Calculated properties

## Ti4CuInC2 (P-6m2)
LDA results
unit cell volume (8 atoms): 106.3 Å³

## Y3Al2BN6 (P3m1)
PET-MAD-S 1.6 (machine-learned potential) results
volume of the conventional unit cell: 164.3 Å³
number of atoms in the cell: 12